RbTlAgF₃ [P2₁/m, No. 11]
functional: r2SCAN meta-GGA
E_above_hull: 48 meV atom⁻¹
atomization energy per atom: 3.37 eV/atom
theoretical density: 6.92 g cm⁻³
SOC-corrected formation energy: -1.963 eV/atom

PtCu3Ag2 [P-3m1], on the lattice of NiCu3Ag2
functional: DFT-LDA
calculated electronic band gap: 0.00 eV

Zr3C2 [R-3m]
functional: r2SCAN meta-GGA
elastic modulus c11: 345 GPa
elastic modulus c12: 80.6 GPa
elastic modulus c13: 51.5 GPa
elastic modulus c33: 254 GPa
elastic modulus c44: 26.6 GPa
elastic modulus c14: -12.4 GPa

RhPtB [Fdd2]
functional: r2SCAN meta-GGA
average atomic basin volume of rhodium from Bader analysis: 13.8 Å3
average atomic basin volume of platinum from Bader analysis: 16.5 Å3
average atomic basin volume of boron from Bader analysis: 6.3 Å3

NbMoO4 [Cmmm]
functional: r2SCAN+U
electron band mass: 0.80 m_0

Al₅P₃As₂ [Imm2, No. 44]
functional: DFT-LDA
V/N: 21.0 Å^3/atom

WNiPt₃ [C2/c, No. 15]
functional: r2SCAN meta-GGA
unscreened Drude plasma energy: 3.37 eV
minimum unscreened plasma energy over polarizations: 2.71 eV
total solar absorptance of an opaque surface: 36 %
daylight transmittance of a 10 nm film: 10 %
hyperbolic bandwidth: 0.00 eV
mean ε2 over 800–2500 nm (interband only, no Drude term): 51

PbCu2Ge2O7 [Cmcm], temperature: 300
functional: Boltzmann equation in PET-OMat, on a structure that the potential relaxed and DFT didn't
MLIP-BTE fraction of phonon thermal conductivity arising from intermode tunneling at 300 K: 19.08 %
τ_4ph⁻¹/τ_tot⁻¹ for heat-carrying phonons at T = 300 K (machine-learned potential, Boltzmann equation): 18.0 %
thermal-conductivity-weighted median phonon mean free path at 300 K from the BTE with a machine-learning interatomic potential: 10.8 nm
BTE-calculated a-axis lattice thermal conductivity κ_L at T = 300 K using a machine learning potential (MLP): 2.19 W/m·K
lattice thermal conductivity κ_b at 300 K from BTE calculations with an ML potential: 1.34 W/m·K
phonon thermal conductivity along the c axis at 300 K from the BTE with an ML potential: 2.06 W/m·K

Mn₃CoP₃ [Cmc2₁, No. 36]
functional: r2SCAN+rVV10
theoretical density: 5.83 g cm⁻³
E_hull (compound itself excluded from the hull): 36 meV atom⁻¹
atomization energy per atom: 4.31 eV/atom
DOS at the Fermi level: 0.38 per eV per atom

Sr3SnS4 [I4/mmm]
functional: r2SCAN+rVV10
remark: has imaginary modes; without LO-TO splitting
highest Γ-point phonon frequency: 225 cm^-1

B₆P (boron subphosphide) [R3̄m, No. 166], As at the P position (As_P), Δμ at the growth limit of lowest defect ΔH_f
functional: r2SCAN with HSE06 band edges
formation energy (E_F = E_g/2): 0.10 eV

ZnTa₂O₆ (zinc tantalate) [P4₂/mnm, No. 136], C at the O position (C_O) (site 1 of 2), on 1 of 24 sublattice sites
functional: HSE06 hybrid DFT
calculated maximum gap around the Fermi energy: 2.072 eV
calculated highest occupied to lowest unoccupied eigenvalue gap: 2.072 eV
total magnetic moment per cell: 2 μB
experimental value: undoped ZnTa2O6 (Pbcn): band gap 4.36 eV

CaNiFeO(PO4)2 [Pnma]
functional: r2SCAN+U
E_above_hull: 45 meV atom⁻¹
theoretical density: 3.64 g cm⁻³

Mg₃Cu₈Sn [R3m, No. 160]
functional: r2SCAN meta-GGA
intraband plasma frequency: 5.15 eV
root-mean-square Fermi velocity: 6.37 ×10⁵ m/s
ρ_0λ product: 12.9 ×10⁻¹⁶ Ω m²
ħω_p,min: 4.99 eV
maximum plasma frequency: 5.45 eV
ρ × λ (best axis): 11.8 ×10⁻¹⁶ Ω m²

Sr₃Mn₂AlO₉ [P3̄m1, No. 164]
functional: r2SCAN+U
V_zz at the Mn nucleus: -0.05 ×10²¹ V/m²
asymmetry parameter η of the Mn EFG tensor: 0.00
Mn quadrupolar coupling constant C_Q (absolute value): 0.382 MHz
position of the highest-frequency peak in the manganese NQR spectrum: 0.115 MHz
V_zz at the Al nucleus: 0.03 ×10²¹ V/m²

NiRhO4 [I41md]
functional: r2SCAN+U
V/N: 9.8 Å^3/atom

Ca₈RhZn₂ [C2/m, No. 12]
functional: r2SCAN meta-GGA
intraband plasma frequency: 2.49 eV
root-mean-square Fermi velocity: 2.75 ×10⁵ m/s
ρ_0λ product: 24.5 ×10⁻¹⁶ Ω m²
ħω_p,min: 2.33 eV
maximum plasma frequency: 2.61 eV
ρ × λ (best axis): 22.0 ×10⁻¹⁶ Ω m²

eldfellite (sodium iron(III) sulfate), temperature: 300 K
functional: r2SCAN+U
κ-weighted median phonon group velocity for transport along the least conductive direction: 1.4 km s⁻¹

Lu₅TiZn₆ [Immm, No. 71]
functional: MACE-MPA-0 (machine-learned potential)
remark: without LO-TO splitting
highest Γ-point phonon frequency: 132 cm^-1

antiperovskite Y₃SnC
functional: r2SCAN meta-GGA
ρ(300 K): 33.0 micro-ohm cm

LaInSnBi [Pmmm]
functional: r2SCAN+rVV10
hyperbolic bandwidth: 0.00 eV
mean ε2 over 800–2500 nm (interband only, no Drude term): 49

C₁₄H₈ClCuN₅O₄ [Cc, No. 9]
functional: r2SCAN+rVV10
rigidity modulus: 4.8 GPa
Young's modulus: 13.0 GPa
lateral contraction ratio ν: 0.37
theoretical density: 1.92 g cm⁻³
B: 15.4 GPa
A_U: 2.9

Y₂NiAs₂ [P6₃/mmc, No. 194]
functional: r2SCAN meta-GGA
4d orbital population per Y atom (occupied states): 2.0
3d orbital population per Ni atom (occupied states): 9.0
band center ε_3d − E_F of occupied Ni states: -1.66 eV
4s orbital population per As atom (occupied states): 1.5
band center ε_4s − E_F of occupied As states: -11.22 eV
4p orbital population per As atom (occupied states): 4.0

MnB2S4O16 [P21/c]
functional: r2SCAN+U
elastic modulus c11: 59.2 GPa
elastic modulus c12: 41.7 GPa
elastic modulus c13: 46.7 GPa
elastic modulus c22: 86.2 GPa
elastic modulus c23: 37.3 GPa
elastic modulus c33: 83.8 GPa